First-principles data

Crystal  Symmetry  Method  Result
La₆Y₅Sc  Immm, No. 71  r²SCAN  electrons per atom (filled shells, La 5d) 2.5; band centre from the Fermi level (filled shells, La 5d) -0.90 eV; electrons per atom (filled shells, La 4f) 0.1; electrons per atom (filled shells, Y 4d) 1.9; band centre from the Fermi level (filled shells, Y 4d) -0.79 eV
RbCo₂SbCl₈  R3̄, No. 148  r2SCAN+U+rVV10  electrons per atom (filled shells, Rb 4p) 6.0; band centre from the valence band top (filled shells, Rb 4p) -9.20 eV; electrons per atom (filled shells, Co 3d) 7.2; band centre from the valence band top (filled shells, Co 3d) -3.17 eV; electrons per atom (filled shells, Sb 5s) 2.0; band centre from the valence band top (filled shells, Sb 5s) -7.22 eV
SmCoGe₂  Cmcm, No. 63  r²SCAN  electrons per atom (filled shells, Ge 4p) 2.8; band centre from the Fermi level (filled shells, Ge 4p) -3.28 eV
NiRhO₂  Pmmm, No. 47  r2SCAN+U  electrons per atom (filled shells, Ni 3d) 8.5; band centre from the Fermi level (filled shells, Ni 3d) -2.15 eV; electrons per atom (filled shells, Rh 4d) 7.6; band centre from the Fermi level (filled shells, Rh 4d) -2.01 eV; electrons per atom (filled shells, O 2p) 4.9; band centre from the Fermi level (filled shells, O 2p) -5.36 eV
La6MgIn5  Cmmm  r²SCAN  electrons per atom (filled shells, La 5d) 2.2; band centre from the Fermi level (filled shells, La 5d) -1.58 eV; electrons per atom (filled shells, La 4f) 0.1; band centre from the Fermi level (filled shells, La 4f) -0.88 eV; electrons per atom (filled shells, In 5s) 1.2; band centre from the Fermi level (filled shells, In 5s) -5.30 eV
Pr₃Pt₄  R3̄, No. 148  r²SCAN  electrons per atom (filled shells, Pr 5d) 2.1; band centre from the Fermi level (filled shells, Pr 5d) -3.08 eV; electrons per atom (filled shells, Pt 5d) 9.0; band centre from the Fermi level (filled shells, Pt 5d) -3.10 eV
Rh₅SnP  P4/mmm, No. 123  r²SCAN  electrons per atom (filled shells, P 3p) 3.4; band centre from the Fermi level (filled shells, P 3p) -5.48 eV
Ru₂RhAl₃  P4/mmm, No. 123  r²SCAN  electrons per atom (filled shells, Ru 4d) 7.6; band centre from the Fermi level (filled shells, Ru 4d) -2.11 eV; electrons per atom (filled shells, Rh 4d) 8.5; band centre from the Fermi level (filled shells, Rh 4d) -2.83 eV; electrons per atom (filled shells, Al 3p) 2.0; band centre from the Fermi level (filled shells, Al 3p) -3.83 eV
C2/c clinoferrosilite (FeSiO₃)  -  r2SCAN+U  electrons per atom (filled shells, Fe 3d) 6.2; band centre from the valence band top (filled shells, Fe 3d) -3.53 eV; electrons per atom (filled shells, Si 3p) 0.9; band centre from the valence band top (filled shells, Si 3p) -6.64 eV; electrons per atom (filled shells, O 2p) 5.2; band centre from the valence band top (filled shells, O 2p) -4.91 eV
Ba₂TlPb  P2₁/m, No. 11  r²SCAN  electrons per atom (filled shells, Ba 5p) 6.0; band centre from the valence band top (filled shells, Ba 5p) -14.11 eV; electrons per atom (filled shells, Tl 6s) 1.7; band centre from the valence band top (filled shells, Tl 6s) -6.08 eV; electrons per atom (filled shells, Tl 6p) 2.6; band centre from the valence band top (filled shells, Tl 6p) -1.15 eV
Ca₂In₃  Fdd2, No. 43  r²SCAN  electrons per atom (filled shells, In 5s) 1.3; band centre from the Fermi level (filled shells, In 5s) -5.20 eV; electrons per atom (filled shells, In 5p) 2.5; band centre from the Fermi level (filled shells, In 5p) -2.11 eV
LaNiRhGaP  P4/nmm, No. 129  r²SCAN  electrons per atom (filled shells, La 5d) 2.3; band centre from the Fermi level (filled shells, La 5d) -2.87 eV; electrons per atom (filled shells, La 4f) 0.2; band centre from the Fermi level (filled shells, La 4f) -2.08 eV; electrons per atom (filled shells, Ni 3d) 8.8; band centre from the Fermi level (filled shells, Ni 3d) -2.01 eV
AgMgInF₆  P4₂nm, No. 102  r²SCAN  electrons per atom (filled shells, F 2p) 5.7; band centre from the valence band top (filled shells, F 2p) -4.30 eV
Sc₁₁Sb₃O₂₄  P1, No. 1  r²SCAN  electrons per atom (filled shells, O 2p) 5.0; band centre from the valence band top (filled shells, O 2p) -1.98 eV
LaAlV₂O₈  P3̄m1, No. 164  r²SCAN  electrons per atom (filled shells, V 3d) 2.9; band centre from the valence band top (filled shells, V 3d) -3.38 eV; electrons per atom (filled shells, O 2p) 4.8; band centre from the valence band top (filled shells, O 2p) -2.41 eV
Mg₈Pt₂Cu  Immm, No. 71  r²SCAN  electrons per atom (filled shells, Pt 5d) 9.5; band centre from the Fermi level (filled shells, Pt 5d) -3.43 eV; electrons per atom (filled shells, Cu 3d) 9.9; band centre from the Fermi level (filled shells, Cu 3d) -3.02 eV
ordered Hf₀.₅Ti₀.₅  Cmcm, No. 63  r²SCAN  electrons per atom (filled shells, Hf 5d) 3.1; band centre from the Fermi level (filled shells, Hf 5d) -1.70 eV; electrons per atom (filled shells, Ti 3d) 2.9; band centre from the Fermi level (filled shells, Ti 3d) -1.32 eV
KTlCeBr6  P42nm  r2SCAN+rVV10  electrons per atom (filled shells, Ce 4f) 1.0; band centre from the valence band top (filled shells, Ce 4f) -1.01 eV; electrons per atom (filled shells, Br 4p) 5.3; band centre from the valence band top (filled shells, Br 4p) -1.41 eV
Sr(N₃)F  P2₁/m, No. 11  r²SCAN  electrons per atom (filled shells, N 2p) 3.3; band centre from the valence band top (filled shells, N 2p) -4.12 eV; electrons per atom (filled shells, F 2p) 5.8; band centre from the valence band top (filled shells, F 2p) -2.82 eV
Gd₃ZnAlS₇  P6₃, No. 173  r²SCAN  electrons per atom (filled shells, S 3p) 4.8; band centre from the valence band top (filled shells, S 3p) -2.04 eV
LaAu₂Ga₂  I4/mmm, No. 139  r²SCAN  electrons per atom (filled shells, Ga 4s) 1.2; band centre from the Fermi level (filled shells, Ga 4s) -6.54 eV; electrons per atom (filled shells, Ga 4p) 2.3; band centre from the Fermi level (filled shells, Ga 4p) -3.28 eV
Y₅Co₅In  Cmcm, No. 63  r²SCAN  electrons per atom (filled shells, Y 4d) 2.1; band centre from the Fermi level (filled shells, Y 4d) -1.85 eV; electrons per atom (filled shells, Co 3d) 7.9; band centre from the Fermi level (filled shells, Co 3d) -2.02 eV; electrons per atom (filled shells, In 5s) 1.2; band centre from the Fermi level (filled shells, In 5s) -6.14 eV
TlBi2CuS4  Cmcm  r2SCAN+rVV10  electrons per atom (filled shells, Cu 3d) 9.7; band centre from the valence band top (filled shells, Cu 3d) -1.75 eV; electrons per atom (filled shells, S 3p) 4.7; band centre from the valence band top (filled shells, S 3p) -3.10 eV
La₆Ag₂C  P2₁/c, No. 14  r²SCAN  electrons per atom (filled shells, La 5d) 2.2; band centre from the Fermi level (filled shells, La 5d) -1.27 eV; electrons per atom (filled shells, La 4f) 0.1; band centre from the Fermi level (filled shells, La 4f) -1.30 eV; electrons per atom (filled shells, Ag 4d) 9.7; band centre from the Fermi level (filled shells, Ag 4d) -5.16 eV